First-principles data

delafossite CuInO2, carriers: holes by full matrix elements in PBEsol, on HSE06's bands => mobility of holes computed using the full matrix elements 11 cm²/Vs
zinc-blende BP (F-43m) by full matrix elements in PBEsol, on HSE06's bands => mobility of holes computed using the full matrix elements 1100 cm²/Vs
Cd2SnSe4 (I-4) by full matrix elements in PBEsol, on HSE06's bands => mobility of holes computed using the full matrix elements 67 cm²/Vs